Calculated properties

Zn2TeS in P-4m2, n-type carriers
functional: HSE06 with spin–orbit coupling
max. power factor/τ (Seebeck magnitude ≥ 100 μV/K, T = 900 K): 8.5 ×10¹⁰ W/(m K² s)

silver indium telluride (AgInTe2) in P-4m2, n-type carriers
functional: HSE06 with spin–orbit coupling
peak τ-scaled power factor σS²/τ at 300 K: 3.1 ×10¹⁰ W/(m K² s)
peak τ-scaled power factor σS²/τ at 600 K: 11 ×10¹⁰ W/(m K² s)
peak τ-scaled power factor σS²/τ at 900 K: 23 ×10¹⁰ W/(m K² s)

SrCa5Se6 in C2/m, hole transport
functional: HSE06 with spin–orbit coupling
peak τ-scaled power factor σS²/τ at 300 K: 5.7 ×10¹⁰ W/(m K² s)
peak τ-scaled power factor σS²/τ at 600 K: 15 ×10¹⁰ W/(m K² s)
peak τ-scaled power factor σS²/τ at 900 K: 28 ×10¹⁰ W/(m K² s)

Sr2InTaO6 in C2/m, hole transport
functional: r²SCAN with spin–orbit coupling
peak τ-scaled power factor σS²/τ at 300 K: 28 ×10¹⁰ W/(m K² s)
peak τ-scaled power factor σS²/τ at 600 K: 37 ×10¹⁰ W/(m K² s)
peak τ-scaled power factor σS²/τ at 900 K: 41 ×10¹⁰ W/(m K² s)

Bi2TeS5 in Cmcm, holes
functional: HSE06 with spin–orbit coupling
peak τ-scaled power factor σS²/τ at 300 K: 17 ×10¹⁰ W/(m K² s)
peak τ-scaled power factor σS²/τ at 600 K: 36 ×10¹⁰ W/(m K² s)
peak τ-scaled power factor σS²/τ at 900 K: 54 ×10¹⁰ W/(m K² s)

Ag2TiO3 in C2/c, holes
functional: r²SCAN with spin–orbit coupling
peak τ-scaled power factor σS²/τ at 300 K: 9.0 ×10¹⁰ W/(m K² s)
peak τ-scaled power factor σS²/τ at 900 K: 14 ×10¹⁰ W/(m K² s)

YBiO3 in C2/m, hole transport
functional: HSE06 with spin–orbit coupling
peak τ-scaled power factor σS²/τ at 300 K: 10 ×10¹⁰ W/(m K² s)
peak τ-scaled power factor σS²/τ at 600 K: 19 ×10¹⁰ W/(m K² s)
peak τ-scaled power factor σS²/τ at 900 K: 26 ×10¹⁰ W/(m K² s)

CsNiCl3-type cesium cadmium bromide, n-type carriers
functional: r²SCAN with spin–orbit coupling
peak τ-scaled power factor σS²/τ at 300 K: 4.0 ×10¹⁰ W/(m K² s)
peak τ-scaled power factor σS²/τ at 600 K: 12 ×10¹⁰ W/(m K² s)
peak τ-scaled power factor σS²/τ at 900 K: 22 ×10¹⁰ W/(m K² s)

silver oxalate (AgCO2) in P21/c, n-type carriers
functional: r²SCAN with spin–orbit coupling
peak τ-scaled power factor σS²/τ at 300 K: 13 ×10¹⁰ W/(m K² s)
peak τ-scaled power factor σS²/τ at 600 K: 25 ×10¹⁰ W/(m K² s)
peak τ-scaled power factor σS²/τ at 900 K: 32 ×10¹⁰ W/(m K² s)

strontium scandate (SrSc2O4) in Fd-3m, n-type carriers
functional: r²SCAN with spin–orbit coupling
peak τ-scaled power factor σS²/τ at 300 K: 7.9 ×10¹⁰ W/(m K² s)
peak τ-scaled power factor σS²/τ at 600 K: 22 ×10¹⁰ W/(m K² s)
peak τ-scaled power factor σS²/τ at 900 K: 38 ×10¹⁰ W/(m K² s)

InAlSb2 in I-42d, hole transport
functional: HSE06 with spin–orbit coupling
max. power factor/τ (Seebeck magnitude ≥ 100 μV/K, T = 900 K): 29 ×10¹⁰ W/(m K² s)

Ba3SrGe2 in Ibam, holes
functional: r²SCAN with spin–orbit coupling
remark: The undoped crystal's own electrons and holes change the coefficient by 10 μV/K or more up to 10¹⁹ per cm³ at 300 K, up to 10¹⁹ at 600 K and up to 10²⁰ at 900 K, and the second set's often at heavier doping and lower temperature too. Those values, of which some even have their sign reversed, hang on the gap, and on giving electrons and holes the same relaxation time. r2SCAN usually makes a gap too narrow. HSE06 gives these bands a gap of 0.24 eV
peak τ-scaled power factor σS²/τ at 300 K: 6.2 ×10¹⁰ W/(m K² s)
peak τ-scaled power factor σS²/τ at 600 K: 17 ×10¹⁰ W/(m K² s)
peak τ-scaled power factor σS²/τ at 900 K: 24 ×10¹⁰ W/(m K² s)

AuSiAs in C2, holes
functional: r²SCAN with spin–orbit coupling
remark: The undoped crystal's own electrons and holes change the coefficient by 10 μV/K or more up to 10¹⁸ per cm³ at 600 K and up to 10¹⁹ at 900 K, and the second set's often at heavier doping and lower temperature too. Those values hang on the gap, and on giving electrons and holes the same relaxation time. r2SCAN usually makes a gap too narrow. HSE06 gives these bands a gap of 0.78 eV
max. power factor/τ (Seebeck magnitude ≥ 100 μV/K, T = 300 K): 21 ×10¹⁰ W/(m K² s)

Ag2Al2TeS3 in C2, hole transport
functional: HSE06 with spin–orbit coupling
peak τ-scaled power factor σS²/τ at 300 K: 21 ×10¹⁰ W/(m K² s)
peak τ-scaled power factor σS²/τ at 600 K: 26 ×10¹⁰ W/(m K² s)
peak τ-scaled power factor σS²/τ at 900 K: 26 ×10¹⁰ W/(m K² s)

germanium monosulfide (GeS) in P4/nmm, n-type carriers
functional: r²SCAN with spin–orbit coupling
remark: The undoped crystal's own electrons and holes change the coefficient by 10 μV/K or more up to 10¹⁹ per cm³ at 900 K, and the second set's often at heavier doping and lower temperature too. Those values hang on the gap, and on giving electrons and holes the same relaxation time. r2SCAN usually makes a gap too narrow. HSE06 gives these bands a gap of 1.13 eV
peak τ-scaled power factor σS²/τ at 300 K: 68 ×10¹⁰ W/(m K² s)
peak τ-scaled power factor σS²/τ at 600 K: 150 ×10¹⁰ W/(m K² s)
peak τ-scaled power factor σS²/τ at 900 K: 230 ×10¹⁰ W/(m K² s)

KC6O3NH2Cl2 in P-1, n-type carriers
functional: HSE06 with spin–orbit coupling
remark: The electrons are so heavy that they may hop rather than move in bands, which the calculation assumes
peak τ-scaled power factor σS²/τ at 300 K: 3.0 ×10¹⁰ W/(m K² s)
peak τ-scaled power factor σS²/τ at 600 K: 2.7 ×10¹⁰ W/(m K² s)
peak τ-scaled power factor σS²/τ at 900 K: 2.1 ×10¹⁰ W/(m K² s)

Sr3Ga2As4 in C2/c, n-type carriers
functional: r²SCAN with spin–orbit coupling
remark: The undoped crystal's own electrons and holes change the coefficient by 10 μV/K or more up to 10¹⁸ per cm³ at 900 K, and the second set's often at heavier doping and lower temperature too. Those values hang on the gap, and on giving electrons and holes the same relaxation time. r2SCAN usually makes a gap too narrow. HSE06 gives these bands a gap of 1.31 eV
peak τ-scaled power factor σS²/τ at 300 K: 11 ×10¹⁰ W/(m K² s)
peak τ-scaled power factor σS²/τ at 600 K: 25 ×10¹⁰ W/(m K² s)
peak τ-scaled power factor σS²/τ at 900 K: 36 ×10¹⁰ W/(m K² s)

sodium arsenide (Na3As) in P63/mmc, n-type carriers
functional: r²SCAN with spin–orbit coupling
remark: The undoped crystal's own electrons and holes change the coefficient by 10 μV/K or more up to 10¹⁸ per cm³ at 900 K, and the second set's often at heavier doping and lower temperature too. Those values hang on the gap, and on giving electrons and holes the same relaxation time. r2SCAN usually makes a gap too narrow. HSE06 gives these bands a gap of 0.66 eV
peak τ-scaled power factor σS²/τ at 300 K: 1.2 ×10¹⁰ W/(m K² s)
peak τ-scaled power factor σS²/τ at 600 K: 3.4 ×10¹⁰ W/(m K² s)
peak τ-scaled power factor σS²/τ at 900 K: 6.2 ×10¹⁰ W/(m K² s)

Ca2N2F in C2/c, n-type carriers
functional: r²SCAN with spin–orbit coupling
remark: The undoped crystal's own electrons and holes change the coefficient by 10 μV/K or more up to 10²¹ per cm³ at 300 K, up to 10²¹ at 600 K and up to 10²¹ at 900 K, and the second set's often at heavier doping and lower temperature too. Those values, of which some even have their sign reversed, hang on the overlap, and on giving electrons and holes the same relaxation time. r2SCAN can close a real gap. HSE06 gives these bands no gap
peak τ-scaled power factor σS²/τ at 300 K: 0.0050 ×10¹⁰ W/(m K² s)
peak τ-scaled power factor σS²/τ at 600 K: 0.046 ×10¹⁰ W/(m K² s)
peak τ-scaled power factor σS²/τ at 900 K: 0.10 ×10¹⁰ W/(m K² s)

LaSbF8 in P21/m, hole transport
functional: HSE06 with spin–orbit coupling
remark: The holes are so heavy that they may hop rather than move in bands, which the calculation assumes
peak τ-scaled power factor σS²/τ at 300 K: 3.9 ×10¹⁰ W/(m K² s)
peak τ-scaled power factor σS²/τ at 600 K: 3.3 ×10¹⁰ W/(m K² s)
peak τ-scaled power factor σS²/τ at 900 K: 3.3 ×10¹⁰ W/(m K² s)

BaAgAuGeSe4 in C2, n-type carriers
functional: HSE06 with spin–orbit coupling
max. power factor/τ (Seebeck magnitude ≥ 100 μV/K, T = 300 K): 2.9 ×10¹⁰ W/(m K² s)
max. power factor/τ (Seebeck magnitude ≥ 100 μV/K, T = 600 K): 12 ×10¹⁰ W/(m K² s)

La4N2Te2Se in C2/m, n-type carriers
functional: r²SCAN with spin–orbit coupling
remark: The undoped crystal's own electrons and holes change the coefficient by 10 μV/K or more up to 10¹⁸ per cm³ at 900 K, and the second set's often at heavier doping and lower temperature too. Those values hang on the gap, and on giving electrons and holes the same relaxation time. r2SCAN usually makes a gap too narrow. HSE06 gives these bands a gap of 1.21 eV
peak τ-scaled power factor σS²/τ at 300 K: 11 ×10¹⁰ W/(m K² s)
peak τ-scaled power factor σS²/τ at 600 K: 20 ×10¹⁰ W/(m K² s)
peak τ-scaled power factor σS²/τ at 900 K: 25 ×10¹⁰ W/(m K² s)

LaMoO5 in P21/c, n-type carriers
functional: HSE06 with spin–orbit coupling
peak τ-scaled power factor σS²/τ at 300 K: 7.9 ×10¹⁰ W/(m K² s)
peak τ-scaled power factor σS²/τ at 600 K: 11 ×10¹⁰ W/(m K² s)
peak τ-scaled power factor σS²/τ at 900 K: 12 ×10¹⁰ W/(m K² s)

ZnHfO3 in R-3c, n-type carriers
functional: r²SCAN with spin–orbit coupling
peak τ-scaled power factor σS²/τ at 300 K: 2.7 ×10¹⁰ W/(m K² s)
peak τ-scaled power factor σS²/τ at 600 K: 7.3 ×10¹⁰ W/(m K² s)
peak τ-scaled power factor σS²/τ at 900 K: 13 ×10¹⁰ W/(m K² s)

β-aluminum fluoride, hole transport
functional: r²SCAN with spin–orbit coupling
remark: The holes are so heavy that they may hop rather than move in bands, which the calculation assumes
peak τ-scaled power factor σS²/τ at 300 K: 14 ×10¹⁰ W/(m K² s)
peak τ-scaled power factor σS²/τ at 600 K: 24 ×10¹⁰ W/(m K² s)
peak τ-scaled power factor σS²/τ at 900 K: 27 ×10¹⁰ W/(m K² s)

Zr3TiS8 in R-3m, n-type carriers
functional: r²SCAN with spin–orbit coupling
remark: The undoped crystal's own electrons and holes change the coefficient by 10 μV/K or more up to 10¹⁸ per cm³ at 600 K and up to 10¹⁹ at 900 K, and the second set's often at heavier doping and lower temperature too. Those values hang on the gap, and on giving electrons and holes the same relaxation time. r2SCAN usually makes a gap too narrow. HSE06 gives these bands a gap of 1.28 eV
max. power factor/τ (Seebeck magnitude ≥ 100 μV/K, T = 300 K): 13 ×10¹⁰ W/(m K² s)

Sc2GaF9 in P-3m1, n-type carriers
functional: HSE06 with spin–orbit coupling
remark: The electrons are so heavy that they may hop rather than move in bands, which the calculation assumes
peak τ-scaled power factor σS²/τ at 300 K: 28 ×10¹⁰ W/(m K² s)
peak τ-scaled power factor σS²/τ at 600 K: 36 ×10¹⁰ W/(m K² s)
peak τ-scaled power factor σS²/τ at 900 K: 38 ×10¹⁰ W/(m K² s)

MgZn2F6 in P42/mnm, electrons
functional: r²SCAN with spin–orbit coupling
peak τ-scaled power factor σS²/τ at 300 K: 3.0 ×10¹⁰ W/(m K² s)
peak τ-scaled power factor σS²/τ at 600 K: 8.2 ×10¹⁰ W/(m K² s)
peak τ-scaled power factor σS²/τ at 900 K: 15 ×10¹⁰ W/(m K² s)

RbNaTiO3 in C2/c, hole transport
functional: r²SCAN with spin–orbit coupling
peak τ-scaled power factor σS²/τ at 300 K: 23 ×10¹⁰ W/(m K² s)
peak τ-scaled power factor σS²/τ at 600 K: 42 ×10¹⁰ W/(m K² s)
peak τ-scaled power factor σS²/τ at 900 K: 51 ×10¹⁰ W/(m K² s)

kieserite-type MgSeO4·H2O, hole transport
functional: r²SCAN with spin–orbit coupling
peak τ-scaled power factor σS²/τ at 300 K: 7.0 ×10¹⁰ W/(m K² s)
peak τ-scaled power factor σS²/τ at 600 K: 14 ×10¹⁰ W/(m K² s)
peak τ-scaled power factor σS²/τ at 900 K: 17 ×10¹⁰ W/(m K² s)

barium yttrium oxide (BaY2O4) in Cmcm, n-type carriers
functional: HSE06 with spin–orbit coupling
peak τ-scaled power factor σS²/τ at 300 K: 3.7 ×10¹⁰ W/(m K² s)
peak τ-scaled power factor σS²/τ at 600 K: 10 ×10¹⁰ W/(m K² s)
peak τ-scaled power factor σS²/τ at 900 K: 18 ×10¹⁰ W/(m K² s)

calcium hydride bromide (CaHBr) in P4/nmm, hole transport
functional: HSE06 with spin–orbit coupling
max. power factor/τ (Seebeck magnitude ≥ 100 μV/K, T = 300 K): 6.9 ×10¹⁰ W/(m K² s)